HSE06 + spin-orbit coupling gives BeCu₂SiTe₄ (I4̄2m) an intrinsic charge-carrier density (ni, 300 K) of 2.5e+13 cm^-3, an intrinsic charge-carrier density (ni, 600 K) of 4.2e+16 cm^-3 and an intrinsic charge-carrier density (ni, 900 K) of 7.7e+17 cm^-3.
r2SCAN + spin-orbit coupling predicts that Al2BiSb (I-42d) (remark: The undoped crystal's own electrons and holes change the coefficient by 10 μV/K or more up to 10¹⁸ per cm³ at 900 K, and the second set's often at heavier doping and lower temperature too. Those values hang on the gap, and on giving electrons and holes the same relaxation time. r2SCAN usually makes a gap too narrow. HSE06 gives these bands a gap of 0.86 eV) has an intrinsic charge-carrier density (ni, 600 K) of 1.2e+16 cm^-3 and an intrinsic charge-carrier density (ni, 900 K) of 3.9e+17 cm^-3.
r2SCAN + spin-orbit coupling gives the barium erbium copper sulfide BaErCuS₃ (Cmcm) an intrinsic charge-carrier density (ni, 900 K) of 1.8e+16 cm^-3.
r2SCAN + spin-orbit coupling gives the yttrium zinc indium selenide YZnInSe₃ (Cmcm) an intrinsic charge-carrier density (ni, 900 K) of 2.5e+15 cm^-3.